Task: estimate the r2SCAN result for Sc₃NiPt₂ (P-3m1).
Answer: mean Bader basin volume (Sc) 10.3 Å³, mean Bader basin volume (Ni) 18.8 Å³ and mean Bader basin volume (Pt) 26.4 Å³

Task: estimate the r2SCAN result for Mg8CuAu2 (C2/m).
Answer: mean Bader basin volume (Mg) 7.8 Å³, mean Bader basin volume (Cu) 47.4 Å³ and mean Bader basin volume (Au) 50.7 Å³

Task: estimate the r2SCAN result for NbNi5 (F-43m).
Answer: mean Bader basin volume (Nb) 12.9 Å³ and mean Bader basin volume (Ni) 11.4 Å³

Q: What does r2SCAN give for Sc2MgPd4Al (R-3m)?
A: The mean Bader basin volume (Sc) is 10.2 Å³, the mean Bader basin volume (Mg) is 5.8 Å³, the mean Bader basin volume (Pd) is 23.8 Å³ and the mean Bader basin volume (Al) is 9.7 Å³.

Q: What does r²SCAN+rVV10 give for BiNi₂Te₂ (R-3m)?
A: The mean Bader basin volume (Bi) is 24.9 Å³, the mean Bader basin volume (Ni) is 13.9 Å³ and the mean Bader basin volume (Te) is 28.4 Å³.

Task: estimate the r²SCAN+rVV10 result for CsZnUS₃ (Cmcm).
Answer: mean Bader basin volume (Cs) 37.3 Å³, mean Bader basin volume (Zn) 13.2 Å³, mean Bader basin volume (U) 21.3 Å³ and mean Bader basin volume (S) 32.2 Å³

Task: estimate the r²SCAN+U+rVV10 result for NaTlNiCl₆ (P-31c).
Answer: mean Bader basin volume (Na) 9.3 Å³, mean Bader basin volume (Tl) 17.6 Å³, mean Bader basin volume (Ni) 10.1 Å³ and mean Bader basin volume (Cl) 29.4 Å³

Task: estimate the r²SCAN+rVV10 result for Cs₃Cd₂Cl₄F₃ (Imm2).
Answer: mean Bader basin volume (Cs) 35.7 Å³, mean Bader basin volume (Cd) 15.1 Å³, mean Bader basin volume (Cl) 30.5 Å³ and mean Bader basin volume (F) 16.9 Å³

Q: What does r²SCAN+rVV10 give for Cs₄GaI₅ (I4)?
A: The mean Bader basin volume (Cs) is 41.9 Å³, the mean Bader basin volume (Ga) is 30.9 Å³ and the mean Bader basin volume (I) is 60.4 Å³.

Task: estimate the r²SCAN+rVV10 result for Rb₆ScS₄ (P6₃mc).
Answer: mean Bader basin volume (Rb) 32.3 Å³, mean Bader basin volume (Sc) 11.5 Å³ and mean Bader basin volume (S) 41.4 Å³

Q: What does r²SCAN+rVV10 give for WS₈Cl₆ (P-1)?
A: The mean Bader basin volume (W) is 10.8 Å³, the mean Bader basin volume (S) is 24.3 Å³ and the mean Bader basin volume (Cl) is 28.5 Å³.

Task: estimate the r2SCAN result for TiAu₄ (I4/m).
Answer: mean Bader basin volume (Ti) 10.0 Å³ and mean Bader basin volume (Au) 18.7 Å³

Q: What does r²SCAN+U give for Ba₁₀CuRu₄O₂₀ (I4/m)?
A: The mean Bader basin volume (Ba) is 23.0 Å³, the mean Bader basin volume (Cu) is 8.8 Å³, the mean Bader basin volume (Ru) is 10.1 Å³ and the mean Bader basin volume (O) is 13.1 Å³.

Task: estimate the r²SCAN+rVV10 result for Ba₃Zn₂Bi₂Sb₂ (C2/m).
Answer: mean Bader basin volume (Ba) 29.3 Å³, mean Bader basin volume (Zn) 20.0 Å³, mean Bader basin volume (Bi) 46.5 Å³ and mean Bader basin volume (Sb) 42.4 Å³

Q: What does r2SCAN give for TaAu (P4/nmm)?
A: The mean Bader basin volume (Ta) is 16.3 Å³ and the mean Bader basin volume (Au) is 18.9 Å³.

Task: estimate the r²SCAN+U result for CsNiO2 (C2/m).
Answer: mean Bader basin volume (Cs) 36.9 Å³, mean Bader basin volume (Ni) 13.0 Å³ and mean Bader basin volume (O) 16.2 Å³

Task: estimate the r²SCAN+U result for BaSr7Mo8O24 (P2).
Answer: mean Bader basin volume (Ba) 20.7 Å³, mean Bader basin volume (Sr) 16.0 Å³, mean Bader basin volume (Mo) 10.2 Å³ and mean Bader basin volume (O) 12.7 Å³

Task: estimate the r2SCAN result for LaInGe2 (P4/mmm).
Answer: mean Bader basin volume (La) 21.6 Å³, mean Bader basin volume (In) 23.5 Å³ and mean Bader basin volume (Ge) 24.6 Å³

Task: estimate the r²SCAN+rVV10 result for KZnScCl₆ (P-31c).
Answer: mean Bader basin volume (K) 21.6 Å³, mean Bader basin volume (Zn) 10.3 Å³, mean Bader basin volume (Sc) 9.6 Å³ and mean Bader basin volume (Cl) 32.2 Å³

Task: estimate the r2SCAN result for LaYMg₆ (P-6m2).
Answer: mean Bader basin volume (La) 31.5 Å³, mean Bader basin volume (Y) 23.3 Å³ and mean Bader basin volume (Mg) 25.9 Å³

Task: estimate the r²SCAN+U result for AcCoAsO6 (C2).
Answer: mean Bader basin volume (Co) 6.7 Å³, mean Bader basin volume (Ac) 22.1 Å³, mean Bader basin volume (As) 5.9 Å³ and mean Bader basin volume (O) 13.1 Å³

Q: What does r2SCAN give for Sn2Nb2O7 (Fd-3m)?
A: The mean Bader basin volume (Sn) is 18.4 Å³, the mean Bader basin volume (Nb) is 9.1 Å³ and the mean Bader basin volume (O) is 13.5 Å³.

Q: What does r2SCAN give for Sc₂PdB₆ (Pbam)?
A: The mean Bader basin volume (Sc) is 9.5 Å³, the mean Bader basin volume (Pd) is 14.3 Å³ and the mean Bader basin volume (B) is 9.1 Å³.

Q: What does r2SCAN give for Rh₅IrIn₆ (P2/m)?
A: The mean Bader basin volume (Rh) is 17.9 Å³, the mean Bader basin volume (Ir) is 20.4 Å³ and the mean Bader basin volume (In) is 14.7 Å³.